Simulation summary

compound	symmetry	method	result
beta-gallia	C2/m, monoclinic	GFN1-xTB (tight binding)	unit cell volume 223.7 Å³; number of atoms in the cell 20; volume per atom 11.18 Å³
Ce5Gd2O13	R3m, rhombohedral	r2SCAN	unit cell volume (hexagonal axes, Z = 3) 844.8 Å³
Ga4As3Sb	Pmm2, orthorhombic	GFN1-xTB (tight binding)	unit cell volume 202.0 Å³; number of formula units Z 1
NaTaSe2	P-6m2, hexagonal	optB88-vdW	unit cell volume (Z = 1) 83.35 Å³
Ta3GaSi	Cmmm, orthorhombic	r2SCAN	unit cell volume 320.0 Å³; number of atoms in the cell 20
Mo3WS8	P-6m2, hexagonal	PBE+D3(BJ)	unit cell volume 207.6 Å³; number of formula units Z 1
Sc8NiCu2	C2/m	r2SCAN	unit cell volume 442.0 Å³; number of atoms in the cell 22
W4GeC3	P-43m	PBEsol	unit cell volume (8 atoms) 120.2 Å³